cubic RbCsSe (space group F-43m) by HSE06+BSE -> binding energy of the lowest direct exciton 0.578 eV, energy of the lowest bright exciton 2.479 eV
tetragonal magnesium scandium selenide (space group I-42m) by HSE06+BSE -> binding energy of the lowest direct exciton 0.588 eV